Calculations on tetragonal Zr2Ni2GaBi intermetallic (I-42d) (at 600 K) with r²SCAN yield a percentage ratio of third-order to harmonic forces under classical thermal sampling of 18, a percent of heat-carrying phonon scattering due to four-phonon processes of 6 and an off-diagonal contribution to lattice thermal conductivity in percent of 6.

Calculations on orthorhombic CuSnSbS4 (Imma) (at 300 K) with r²SCAN yield a percentage ratio of third-order to harmonic forces under classical thermal sampling of 20, a percent of heat-carrying phonon scattering due to four-phonon processes of 11 and an off-diagonal contribution to lattice thermal conductivity in percent of 14.